Calculated properties

Q: What does r2SCAN give for NiGaS₂ (P4̄m2)?
A: The V/N is 18 Å3/atom.

Task: estimate the HSE06 result for TlFeAlF₆ (C2).
Answer: theoretical smallest direct gap 4.01 eV and theoretical band gap including spin-orbit coupling 3.84 eV